* orthorhombic Cs2AgWS5H (space group Pmm2): derived from DFT (r2SCAN) r2SCAN mean-field band gap underlying one-shot GW 0.78 eV